Calculated properties

hexagonal SrTa4O11(11-20) with a monoclinic Pt6Si5(001) overlayer
functional: r2SCAN+rVV10
remark: this method failed a lab check: work of separation
interfacial work of separation: 1.40 J m-2